compound  symmetry  system  theory  average distance between Sr and its 20 nearest neighbours [Å]
BaSrFe2Co2P4  C222  1 + 1 superlattice  r2SCAN  3.483